Simulation summary

C$_{16}$H$_{12}$N$_2$OS (space group P$\bar{1}$, no. 2) by r2SCAN+rVV10 -> electron DOS effective mass 10 m_e, N$_C$ (300 K) 8.4e+20 cm⁻³, CB1–CB2 separation 0.01 eV, hole eff. mass 16 m_e, effective hole mass for density of states calculations 7.7 m_e, N$_V$ (300 K) 5.4e+20 cm⁻³
C4H10N2O2 (space group Pnma) by r2SCAN+rVV10 -> electron DOS effective mass 2.4 m_e, N$_C$ (300 K) 9e+19 cm⁻³, CB1–CB2 separation 0.02 eV, hole eff. mass 4.2 m_e, effective hole mass for density of states calculations 6.0 m_e, N$_V$ (300 K) 3.7e+20 cm⁻³
TlMnRuO6 (space group P312) by r²SCAN -> electron DOS effective mass 2.3 m_e, N$_C$ (300 K) 8.8e+19 cm⁻³, spacing of the two lowest conduction bands in the spin channel of the CBM 0.35 eV, hole eff. mass 4.3 m_e, effective hole mass for density of states calculations 8.5 m_e, N$_V$ (300 K) 6.3e+20 cm⁻³
Tl$_4$Nb$_2$S$_{11}$ (space group P$\bar{1}$, no. 2) by r2SCAN+rVV10 -> electron DOS effective mass 6.4 m_e, N$_C$ (300 K) 4.1e+20 cm⁻³, CB1–CB2 separation 0.01 eV, hole eff. mass 1.7 m_e, effective hole mass for density of states calculations 2.6 m_e, N$_V$ (300 K) 1.1e+20 cm⁻³